First-principles data

| Crystal | Space group | Case | Theory | Result |
|---|---|---|---|---|
| MnPd6Zn5 | Cmmm | - | r2SCAN | bulk modulus K 157 GPa |
| SrRu(BO3)2 | R-3 | - | r2SCAN | principal component of the electric field gradient at the strontium site -5.99 ×10²¹ V/m²; asymmetry parameter η of the Sr EFG tensor 0.19; magnitude of CQ(Sr) 44.2 MHz; highest ν_NQR(Sr) 7.34 MHz; principal component of the electric field gradient at the ruthenium site 18.8 ×10²¹ V/m²; asymmetry parameter η of the Ru EFG tensor 0.26 |
| CuGaBr4 | P-42c | - | r²SCAN+rVV10 | 3d orbital population per Cu atom (occupied states) 9.9; centre of gravity of the occupied Cu 3d states with respect to the top of the valence band -0.60 eV; 4s orbital population per Ga atom (occupied states) 1.0; centre of gravity of the occupied Ga 4s states with respect to the top of the valence band -8.56 eV; 4p orbital population per Ga atom (occupied states) 1.6; 4p orbital population per Br atom (occupied states) 5.3 |
| LiBa2Sr2BiTe3 | P6_3/mmc | (10-16) face | r²SCAN+rVV10 | surface energy 0.66 J m-2 |
| PdPtSi | P-62m | - | r2SCAN | ρλ along the worst axis 26.9 ×10⁻¹⁶ Ω m² |
| rubidium difluoroiodate (RbIO2F2) | Pca2_1 | - | r2SCAN | Rb root mean square displacement (1D RMSD) at 298 K 0.166 Å; I root mean square displacement (1D RMSD) at 298 K 0.136 Å; O root mean square displacement (1D RMSD) at 298 K 0.189 Å; F root mean square displacement (1D RMSD) at 298 K 0.202 Å |
| Ba2MgAl7 | P-4m2 | - | r2SCAN | smallest aluminum–aluminum separation d_min 2.70 Å; distance between the nearest magnesium and aluminum atoms 2.79 Å; distance between the nearest barium and aluminum atoms 3.50 Å |
| GaPSe2S2 | P222 | - | HSE06 | volume 34.3 A^3/atom |